Task: estimate the r²SCAN+U result for tetragonal Ni34Mn3O40 [I4/mmm, tetragonal] (remark: without scattering by spins).
Answer: orientation-averaged κ_ph at 300 K with all elements monoisotopic (Boltzmann transport, r2SCAN with a Hubbard U correction) 16.66 W m-1 K-1